Calculated properties

DFT-PBEsol run on Rb₂NaInF₆ (space group Fm3̄m, no. 225) finished: unit cell volume = 654.9 Å³, number of formula units Z = 4
DFT-PBEsol run on ordered Ge₀.₅Si₂.₅C (space group Pmm2, no. 25) finished: unit cell volume (8 atoms) = 118.0 Å³
DFT-r2SCAN run on Y2PtCu3Ge4 (space group P-4m2) finished: unit cell volume = 171.8 Å³, number of atoms in the cell = 10, volume per atom = 17.18 Å³
DFT-HSE06 run on HfTiOS (space group R3m, no. 160) finished: unit cell volume (hexagonal axes) = 157.7 Å³, number of atoms in the cell = 12
PET-OMat-S (machine-learned potential) run on CaMoMnP₂ (space group I4̄m2, no. 119) finished: unit cell volume = 169.5 Å³, number of atoms in the cell = 10
PET-OMat-S (machine-learned potential) run on TiCo₂Mn (space group Fm3̄m, no. 225) finished: unit cell volume (16 atoms) = 199.9 Å³, volume per atom = 12.50 Å³
PET-OMAD-S (machine-learned potential) run on HfNi₂Si₂ (space group Fmmm, no. 69) finished: unit cell volume (20 atoms) = 265.1 Å³, volume per atom = 13.26 Å³
DFT-r2SCAN run on LaTa₅N₄ (space group Cmcm, no. 63) finished: unit cell volume = 553.6 Å³, number of atoms in the cell = 40
PBE+U run on Ba₂MnO₃ (space group C2/c, no. 15) finished: unit cell volume = 886.6 Å³, number of formula units Z = 8
r²SCAN+D3(BJ) run on ZrPdGa (space group Cm) finished: unit cell volume = 100.7 Å³, number of formula units Z = 2
DFT-PBEsol run on SbNO (space group Cc, no. 9) finished: unit cell volume = 241.1 Å³, number of atoms in the cell = 12
DFT-r2SCAN run on PtPd₅As (space group P4/mmm, no. 123) finished: unit cell volume = 110.0 Å³, number of atoms in the cell = 7
DFT-r2SCAN run on Ba₃In₂O₅Cl₂ (space group I4/mmm, no. 139) finished: unit cell volume = 454.8 Å³, number of formula units Z = 2
optB86b-vdW run on ordered Cs₀.₅Rb₀.₅ (space group P4/mmm, no. 123) finished: unit cell volume (2 atoms) = 187.7 Å³
DFT (LDA) run on Heusler ScPd2In (space group Fm-3m) finished: unit cell volume = 263.9 Å³, number of atoms in the cell = 16, volume per atom = 16.50 Å³
DFT-PBEsol run on ordered Zn₀.₂₅Cd₀.₅Hg₀.₂₅Se (space group Cm, no. 8) finished: unit cell volume = 428.2 Å³, number of atoms in the cell = 16, volume per atom = 26.76 Å³
r²SCAN+rVV10 run on CuSb₃ (space group R3̄m, no. 166) finished: unit cell volume (hexagonal axes) = 284.6 Å³, number of atoms in the cell = 12
DFT-PBEsol run on In₃GaN₄ (space group P3m1, no. 156) finished: unit cell volume = 115.7 Å³, number of formula units Z = 1
SCAN run on MnI₂ (manganous iodide) (space group P3̄m1, no. 164) finished: unit cell volume (3 atoms) = 104.7 Å³
r²SCAN+rVV10 run on SbI4 (space group P-43m) finished: unit cell volume = 214.1 Å³, number of formula units Z = 1
DFT-HSE06 run on BaSr4Ca (space group Amm2) finished: unit cell volume (12 atoms) = 682.2 Å³, volume per atom = 56.85 Å³
PBE+D3 run on Cu3BiP2Cl2 (space group Fmm2) finished: unit cell volume (32 atoms) = 652.2 Å³
DFT-PBEsol run on Pb₄GeS₅ (space group I4, no. 79) finished: unit cell volume (Z = 2) = 493.2 Å³
DFT-r2SCAN run on VMnRuAl (space group F4̄3m, no. 216) finished: unit cell volume = 207.0 Å³, number of atoms in the cell = 16
DFT-PBEsol run on Ru9Ni (space group P-6m2) finished: unit cell volume = 130.8 Å³, number of atoms in the cell = 10
revTPSS run on AuZr₂ (space group I4/mmm, no. 139) finished: unit cell volume (6 atoms) = 124.3 Å³, volume per atom = 20.71 Å³
PET-OMat-S (machine-learned potential) run on In₂B₂AlSb₅ (space group C222₁, no. 20) finished: unit cell volume (40 atoms) = 1088 Å³
DFT-r2SCAN run on Ta₂V₃Ni (space group R3̄m, no. 166) finished: unit cell volume (hexagonal axes, Z = 3) = 258.3 Å³
r²SCAN+rVV10 run on VO(OH) (vanadium(III) oxide hydroxide) (space group P2₁2₁2₁, no. 19) finished: unit cell volume = 129.1 Å³, number of formula units Z = 4
DFT-PBE run on Al₂In₂BP₅ (space group Cm, no. 8) finished: unit cell volume (20 atoms) = 413.3 Å³
DFT-r2SCAN run on NaCaAlH₆ (space group F4̄3m, no. 216) finished: unit cell volume (Z = 4) = 363.9 Å³
DFT-r2SCAN run on Li₂O (dilithium oxide) (space group P4₂/mnm, no. 136) finished: unit cell volume = 56.00 Å³, number of formula units Z = 2, volume per atom = 9.333 Å³